Calculated properties

Crystal & Space group & Case & Functional & Result & experiment \\
\hline
Ba2LaAuO6 & R-3 & element: Au & r²SCAN, harmonic, at constant volume & harmonic heat capacity CV at 298 K (r2SCAN) 208 J/(mol K) & - \\
Zr4TiZn3 & P4/mmm, tetragonal & - & r2SCAN & formation energy relative to the convex hull 15 meV atom⁻¹; cohesive energy of the solid 4.21 eV/atom; Fermi-level density of states 0.65 per eV per atom; γ_band 12.24 mJ/(mol K²); ρ_calc 6.65 g/cm³ & - \\
CaO & P6_3/mmc, hexagonal & - & LDA & entropy at 298.15 K 38.68 J/(mol K) & CaO (Fm-3m): standard entropy 9.5 cal/(mol K) (298 K, heat capacity measurements) \\
NiHfAs2 & - & film with its surfaces parallel to the (001) planes, around 13 Å in thickness, indices relative to the ordered structure's axes & PBEsol+DMFT & Sommerfeld constant 7.388 mJ/(mol K²) & - \\
CoZr4S8 & C2/m & - & r2SCAN & formation energy relative to the convex hull 19 meV atom⁻¹; cohesive energy of the solid 5.57 eV/atom; Fermi-level density of states 0.32 per eV per atom; γ_band 9.8 mJ/(mol K²); ρ_calc 4.24 g/cm³ & - \\
Hf4CuP & P4/mcc & - & r2SCAN & formation energy relative to the convex hull 60 meV atom⁻¹; cohesive energy of the solid 6.03 eV/atom; Fermi-level density of states 0.79 per eV per atom; γ_band 11.16 mJ/(mol K²); ρ_calc 12.39 g/cm³; ΔHf (incl. SOC) -0.574 eV/atom & - \\
Sr2MgCu4Ga3 & P-4m2, tetragonal & - & r2SCAN & formation energy relative to the convex hull 78 meV atom⁻¹; cohesive energy of the solid 3.19 eV/atom; Fermi-level density of states 0.53 per eV per atom; γ_band 12.4 mJ/(mol K²); ρ_calc 5.66 g/cm³ & - \\
LaPdSbO6 & P312 & - & r2SCAN & isochoric heat capacity CV at T = 50 K 27.9 J/(mol K); isochoric heat capacity CV at T = 100 K 68.4 J/(mol K); isochoric heat capacity CV at T = 200 K 131.4 J/(mol K); isochoric heat capacity CV at T = 298 K 168.3 J/(mol K); isochoric heat capacity CV at T = 600 K 207.0 J/(mol K); isochoric heat capacity CV at T = 1000 K 217.8 J/(mol K) & - \\
Sr2La2In3 & R-3m, rhombohedral & - & r2SCAN & formation energy relative to the convex hull 83 meV atom⁻¹; cohesive energy of the solid 3.14 eV/atom; Fermi-level density of states 0.77 per eV per atom; γ_band 12.81 mJ/(mol K²); ρ_calc 5.28 g/cm³ & - \\
YPd6Ge & P4/mmm, tetragonal & - & r2SCAN & formation energy relative to the convex hull 60 meV atom⁻¹; cohesive energy of the solid 4.68 eV/atom; Fermi-level density of states 0.29 per eV per atom; γ_band 5.52 mJ/(mol K²); ρ_calc 10.38 g/cm³ & - \\
CdZn4O5 & Cmc2_1, orthorhombic & - & a learned potential, harmonic, on a structure that the potential relaxed and DFT didn't & upper edge divided by lower edge of the lowest-frequency gap in the phonon spectrum computed with a machine-learning force field (1 without a gap) 1.26; ZPE (MLIP) 59.3 meV atom⁻¹; vibrational entropy at 298 K from a machine-learning potential 224 J/(mol K) & - \\
La6InAl & P4/mmm & - & r2SCAN & formation energy relative to the convex hull 23 meV atom⁻¹; cohesive energy of the solid 4.00 eV/atom; Fermi-level density of states 1.34 per eV per atom; γ_band 25.28 mJ/(mol K²); ρ_calc 6.35 g/cm³ & - \\
ZrMoSe3Te & P3m1, trigonal & [1-100]–[0001] shear strain: +4.5% & PBEsol+DMFT & Sommerfeld constant 5.070 mJ/(mol K²) & - \\
ScZn12 & I4/mmm & - & r2SCAN & isochoric heat capacity CV at T = 50 K 117 J/(mol K); isochoric heat capacity CV at T = 100 K 230 J/(mol K); isochoric heat capacity CV at T = 200 K 295 J/(mol K); isochoric heat capacity CV at T = 298 K 311 J/(mol K); isochoric heat capacity CV at T = 600 K 321 J/(mol K); isochoric heat capacity CV at T = 1000 K 322 J/(mol K) & - \\
TiAu2 & I4/mmm, tetragonal & - & PBEsol+DMFT & Sommerfeld constant 6.753 mJ/(mol K²) & - \\
TaRuCoGa & P-43m, cubic & - & PBEsol+DMFT & Sommerfeld constant 11.576 mJ/(mol K²) & - \\